Simulation summary

GaInSSe (space group R3m, no. 160) / SevenNet-0+D3(BJ) (machine-learned potential) / cell volume (hexagonal axes): 303.5 Å³ / number of formula units Z: 3 / volume per atom: 25.30 Å³